Calculated properties

tetragonal Pd2AuCu in #123
functional: MACE-MPA-0 (machine-learned potential)
conventional cell volume: 61.32 Å³
number of atoms in the cell: 4

orthorhombic ScMg2Al in #47
functional: r²SCAN
conventional cell volume: 82.04 Å³
number of atoms in the cell: 4

tetragonal Ga3NP2 in #119
functional: GGA-PBEsol
cell volume (12 atoms): 201.5 Å³

C40 niobium disilicide in #181
functional: PET-OMat-S (machine-learned potential)
cell volume V: 133.2 Å³
number of atoms in the cell: 9

rhombohedral scandium orthoaluminate in #161
functional: PET-MAD-S 1.6 (machine-learned potential)
cell volume (hexagonal axes): 293.9 Å³
number of atoms in the cell: 30

monoclinic In2AlP2As in #8
functional: HSE
unit cell volume (12 atoms): 295.4 Å³

W8CuAl5 in P4/mmm
functional: r²SCAN
cell volume V (Z = 1): 213.6 Å³

tetragonal NaInS2 in #122
functional: r²SCAN
volume of the unit cell: 424.0 Å³
number of atoms in the cell: 16

orthorhombic W2CuAl in #47
functional: r²SCAN
volume of the unit cell (Z = 1): 58.22 Å³

hexagonal TaRhNi in #194
functional: r²SCAN
unit cell volume (Z = 2): 82.86 Å³
volume per atom: 13.81 Å³

CsRbTeI6 in F-43m
functional: GGA-PBEsol
conventional cell volume: 1547 Å³
number of atoms in the cell: 36
volume per atom: 42.98 Å³

trigonal zirconium(IV) selenide in #164
functional: r²SCAN+rVV10
unit-cell volume: 77.06 Å³
number of atoms in the cell: 3
volume per atom: 25.69 Å³

rhombohedral BaCa3Au6Cu2 in #160
functional: r²SCAN
cell volume (hexagonal axes, 36 atoms): 759.8 Å³
volume per atom: 21.10 Å³

trigonal CdHg5Te6 in #157
functional: HSEsol
unit-cell volume (12 atoms): 406.8 Å³
volume per atom: 33.90 Å³

triclinic BiP2O6F in #2
functional: r²SCAN+rVV10
unit-cell volume (Z = 2): 292.4 Å³

tetragonal gallium(III) antimonide in #119
functional: optB88-vdW
unit cell volume: 101.4 Å³
number of atoms in the cell: 4